DFT results

Q: What does r2SCAN+rVV10 give for rhombohedral Ba₄CaTe₅ [No. 166] (at 600 K)?
A: The lattice contribution to the thermal conductivity along a within one grain of size 100 nm is 1.6 W/mK, the intragranular κ_lat along the b axis (grain size 100 nm) is 1.6 W/mK and the phonon thermal conductivity in the c direction inside one 100 nm grain is 1.5 W/mK.

Q: What does r2SCAN+rVV10 give for orthorhombic Sr₃As₄ [No. 43] (at 300 K)?
A: The lattice contribution to the thermal conductivity along a within one grain of size 100 nm is 1.4 W/mK, the intragranular κ_lat along the b axis (grain size 100 nm) is 1.2 W/mK and the phonon thermal conductivity in the c direction inside one 100 nm grain is 1.3 W/mK.

Task: estimate the r2SCAN+U result for AlCrGeO6 [P42nm] (at 600 K).
Answer: lattice contribution to the thermal conductivity along a within one grain of size 100 nm 5.2 W/mK, intragranular κ_lat along the b axis (grain size 100 nm) 5.2 W/mK and phonon thermal conductivity in the c direction inside one 100 nm grain 5.9 W/mK

Q: What does r2SCAN+rVV10 give for orthorhombic SrHgGeSe₄ [No. 40] (at 300 K)?
A: The lattice contribution to the thermal conductivity along a within one grain of size 100 nm is 0.43 W/mK, the intragranular κ_lat along the b axis (grain size 100 nm) is 0.45 W/mK and the phonon thermal conductivity in the c direction inside one 100 nm grain is 0.54 W/mK.

Q: What does r2SCAN meta-GGA give for tetragonal Mn₇Pd₉ [No. 139] (at 600 K) (remark: metallic, and in good metals electrons carry most of the heat; by PBEsol, their part is 56 W/(m K) at 300 K; the lattice part leaves out scattering by electrons, so may be too high)?
A: The lattice contribution to the thermal conductivity along a within one grain of size 100 nm is 2.4 W/mK, the intragranular κ_lat along the b axis (grain size 100 nm) is 2.4 W/mK and the phonon thermal conductivity in the c direction inside one 100 nm grain is 2.6 W/mK.

Q: What does r2SCAN meta-GGA give for hexagonal Y₃CuSiS₇ [No. 173] (at 300 K)?
A: The lattice contribution to the thermal conductivity along a within one grain of size 100 nm is 1.4 W/mK, the intragranular κ_lat along the b axis (grain size 100 nm) is 1.4 W/mK and the phonon thermal conductivity in the c direction inside one 100 nm grain is 2.0 W/mK.

Q: What does r2SCAN+U give for orthorhombic MgMo₂O₅ [No. 63] (at 300 K)?
A: The lattice contribution to the thermal conductivity along a within one grain of size 100 nm is 5.1 W/mK, the intragranular κ_lat along the b axis (grain size 100 nm) is 3.7 W/mK and the phonon thermal conductivity in the c direction inside one 100 nm grain is 4.2 W/mK.

Task: estimate the r2SCAN meta-GGA result for trigonal La₆MgGe₂S₁₄ [No. 143] (at 300 K).
Answer: lattice contribution to the thermal conductivity along a within one grain of size 100 nm 1.2 W/mK, intragranular κ_lat along the b axis (grain size 100 nm) 1.2 W/mK and phonon thermal conductivity in the c direction inside one 100 nm grain 1.6 W/mK

Task: estimate the r2SCAN meta-GGA result for Ru2O5 [C2/m] (at 300 K).
Answer: lattice contribution to the thermal conductivity along a within one grain of size 100 nm 11 W/mK, intragranular κ_lat along the b axis (grain size 100 nm) 20 W/mK and phonon thermal conductivity in the c direction inside one 100 nm grain 17 W/mK

Q: What does r2SCAN+U give for O3-sodium cobalt oxide (at 600 K)?
A: The lattice contribution to the thermal conductivity along a within one grain of size 100 nm is 18 W/mK, the intragranular κ_lat along the b axis (grain size 100 nm) is 18 W/mK and the phonon thermal conductivity in the c direction inside one 100 nm grain is 4.9 W/mK.

Task: estimate the r2SCAN meta-GGA result for orthorhombic MgZnZrO₄ [No. 74] (at 600 K).
Answer: lattice contribution to the thermal conductivity along a within one grain of size 100 nm 3.4 W/mK, intragranular κ_lat along the b axis (grain size 100 nm) 4.2 W/mK and phonon thermal conductivity in the c direction inside one 100 nm grain 2.9 W/mK

Task: estimate the r2SCAN+rVV10 result for stibnite antimony(III) sulfide [No. 62] (at 300 K).
Answer: lattice contribution to the thermal conductivity along a within one grain of size 100 nm 0.39 W/mK, intragranular κ_lat along the b axis (grain size 100 nm) 2.3 W/mK and phonon thermal conductivity in the c direction inside one 100 nm grain 0.77 W/mK

Task: estimate the r2SCAN+U result for orthorhombic MgZnV₄O₁₀ [No. 38] (at 300 K).
Answer: lattice contribution to the thermal conductivity along a within one grain of size 100 nm 2.7 W/mK, intragranular κ_lat along the b axis (grain size 100 nm) 4.2 W/mK and phonon thermal conductivity in the c direction inside one 100 nm grain 2.3 W/mK

Task: estimate the r2SCAN+rVV10 result for tetragonal germanium(IV) sulfide (GeS₂) [No. 137] (at 600 K).
Answer: lattice contribution to the thermal conductivity along a within one grain of size 100 nm 13 W/mK, intragranular κ_lat along the b axis (grain size 100 nm) 13 W/mK and phonon thermal conductivity in the c direction inside one 100 nm grain 0.45 W/mK

Q: What does r2SCAN meta-GGA give for PdCrSnO6 [P42nm] (at 300 K)?
A: The lattice contribution to the thermal conductivity along a within one grain of size 100 nm is 10 W/mK, the intragranular κ_lat along the b axis (grain size 100 nm) is 10 W/mK and the phonon thermal conductivity in the c direction inside one 100 nm grain is 9.0 W/mK.

Task: estimate the r2SCAN+rVV10 result for orthorhombic Cs₄Au₂BiSb [No. 38] (at 300 K).
Answer: lattice contribution to the thermal conductivity along a within one grain of size 100 nm 0.30 W/mK, intragranular κ_lat along the b axis (grain size 100 nm) 0.44 W/mK and phonon thermal conductivity in the c direction inside one 100 nm grain 0.28 W/mK

Task: estimate the r2SCAN meta-GGA result for monoclinic Ca₂MnN₃ [No. 15] (at 600 K).
Answer: lattice contribution to the thermal conductivity along a within one grain of size 100 nm 1.4 W/mK, intragranular κ_lat along the b axis (grain size 100 nm) 1.4 W/mK and phonon thermal conductivity in the c direction inside one 100 nm grain 1.5 W/mK

Q: What does r2SCAN+rVV10 give for rhombohedral MgHgTe₂ [No. 160] (at 300 K)?
A: The lattice contribution to the thermal conductivity along a within one grain of size 100 nm is 1.3 W/mK, the intragranular κ_lat along the b axis (grain size 100 nm) is 1.3 W/mK and the phonon thermal conductivity in the c direction inside one 100 nm grain is 0.59 W/mK.

Q: What does r2SCAN meta-GGA give for triclinic SrCa₂CuF₈ [No. 2] (at 300 K)?
A: The lattice contribution to the thermal conductivity along a within one grain of size 100 nm is 1.5 W/mK, the intragranular κ_lat along the b axis (grain size 100 nm) is 1.6 W/mK and the phonon thermal conductivity in the c direction inside one 100 nm grain is 1.6 W/mK.

Task: estimate the r2SCAN+rVV10 result for Ba2Ca2P2O [I4/mmm] (at 600 K).
Answer: lattice contribution to the thermal conductivity along a within one grain of size 100 nm 2.0 W/mK, intragranular κ_lat along the b axis (grain size 100 nm) 2.0 W/mK and phonon thermal conductivity in the c direction inside one 100 nm grain 0.96 W/mK

Task: estimate the r2SCAN meta-GGA result for Gd5Y3O12 [I212121] (at 600 K).
Answer: lattice contribution to the thermal conductivity along a within one grain of size 100 nm 3.1 W/mK, intragranular κ_lat along the b axis (grain size 100 nm) 3.2 W/mK and phonon thermal conductivity in the c direction inside one 100 nm grain 3.0 W/mK

Q: What does r2SCAN meta-GGA give for monoclinic Zn₄MnOS₄ [No. 8] (at 300 K)?
A: The lattice contribution to the thermal conductivity along a within one grain of size 100 nm is 5.1 W/mK, the intragranular κ_lat along the b axis (grain size 100 nm) is 5.7 W/mK and the phonon thermal conductivity in the c direction inside one 100 nm grain is 4.8 W/mK.

Task: estimate the r2SCAN meta-GGA result for KLaP2S6 [P21/c] (at 600 K).
Answer: lattice contribution to the thermal conductivity along a within one grain of size 100 nm 0.34 W/mK, intragranular κ_lat along the b axis (grain size 100 nm) 0.65 W/mK and phonon thermal conductivity in the c direction inside one 100 nm grain 0.80 W/mK

Task: estimate the r2SCAN meta-GGA result for tetragonal MgZnSi₂P₄ [No. 82] (at 300 K).
Answer: lattice contribution to the thermal conductivity along a within one grain of size 100 nm 7.1 W/mK, intragranular κ_lat along the b axis (grain size 100 nm) 7.1 W/mK and phonon thermal conductivity in the c direction inside one 100 nm grain 6.3 W/mK